Calculated properties

C20H24Br2N8O6S2 in P-1, triclinic / r²SCAN+rVV10 / cell volume (62 atoms): 646.0 Å³ / volume per atom: 10.42 Å³